Simulation summary

According to r²SCAN, MgMnAu₆ in C2/m has a convex hull distance ΔE_hull of 12 meV atom⁻¹, a cohesive energy of 3.50 eV per atom, an electronic density of states at the Fermi level N(EF) of 0.30 per eV per atom, a bare electronic specific heat coefficient γ of 5.68 mJ/(mol K²), a ρ of 15.28 g/cm³ and a spin-orbit-corrected formation energy per atom of -0.321 eV per atom. According to r²SCAN, Ti₂Ir₃Zn in P4/mmm has a convex hull distance ΔE_hull of 68 meV atom⁻¹, a cohesive energy of 6.15 eV per atom, an electronic density of states at the Fermi level N(EF) of 0.62 per eV per atom, a bare electronic specific heat coefficient γ of 8.70 mJ/(mol K²), a ρ of 14.1 g/cm³ and a spin-orbit-corrected formation energy per atom of -0.770 eV per atom.